- MgCu2-type Al2Ho: r2SCAN, quasi-harmonic to first order, at constant pressure, with the electrons' part, if any heat capacity at constant pressure at 300 K by r2SCAN 70.5 J/(mol K)
- orthorhombic iron zinc boride (Fe4ZnB4) (Immm): r2SCAN, quasi-harmonic to first order, at constant pressure, with the electrons' part, if any heat capacity at constant pressure at 300 K by r2SCAN 171.0 J/(mol K)
- Ba2Bi3 (Immm): r2SCAN+rVV10, quasi-harmonic to first order, at constant pressure, with the electrons' part, if any heat capacity at constant pressure at 300 K by r2SCAN 130.0 J/(mol K)
- cubic Ba-Sr compound BaSr (Pm-3m): r2SCAN, quasi-harmonic to first order, at constant pressure, with the electrons' part, if any heat capacity at constant pressure at 300 K by r2SCAN 52.8 J/(mol K)
- rhombohedral cesium beryllium phosphide (Cs4BeP2) (R-3m): r2SCAN+rVV10, quasi-harmonic to first order, at constant pressure heat capacity at constant pressure at 300 K by r2SCAN 166.6 J/(mol K)
- cubic cesium potassium magnesium fluoride (CsKMg2F6) (Fm-3m): r2SCAN, quasi-harmonic to first order, at constant pressure, with the electrons' part, if any heat capacity at constant pressure at 300 K by r2SCAN 227 J/(mol K)
- orthorhombic barium terbium cobalt oxide (BaTb2CoO5) (Immm): r2SCAN, quasi-harmonic to first order, at constant pressure, with the electrons' part, if any heat capacity at constant pressure at 300 K by r2SCAN 193.5 J/(mol K)
- rhombohedral I2O12Zn5 (R-3): r2SCAN, quasi-harmonic to first order, at constant pressure, with the electrons' part, if any heat capacity at constant pressure at 300 K by r2SCAN 367 J/(mol K)
- cubic magnesium nickel phosphide (Mg3Ni20P6) (Fm-3m): r2SCAN, quasi-harmonic to first order, at constant pressure, with the electrons' part, if any heat capacity at constant pressure at 300 K by r2SCAN 661 J/(mol K)
- perovskite F3KMg: r2SCAN, quasi-harmonic to first order, at constant pressure, with the electrons' part, if any heat capacity at constant pressure at 300 K by r2SCAN 110.0 J/(mol K)
- bromellite (BeO): r2SCAN, quasi-harmonic to first order, at constant pressure heat capacity at constant pressure at 300 K by r2SCAN 25.6 J/(mol K) [experimental value: heat capacity = 25.76 J/(mol K) (300 K)]
- monoclinic potassium strontium thorium oxide (K2Sr2ThO5) (C2/m): r2SCAN, quasi-harmonic to first order, at constant pressure, with the electrons' part, if any heat capacity at constant pressure at 300 K by r2SCAN 227 J/(mol K)
- MoP3 (Pnma): r2SCAN, quasi-harmonic to first order, at constant pressure, with the electrons' part, if any heat capacity at constant pressure at 300 K by r2SCAN 86.0 J/(mol K)
- orthorhombic PdSe2 (Pbca): r2SCAN+rVV10, quasi-harmonic to first order, at constant pressure heat capacity at constant pressure at 300 K by r2SCAN 71.1 J/(mol K)
- Dy2Pt4Ga3 (Cmce): r2SCAN, quasi-harmonic to first order, at constant pressure, with the electrons' part, if any heat capacity at constant pressure at 300 K by r2SCAN 225.0 J/(mol K)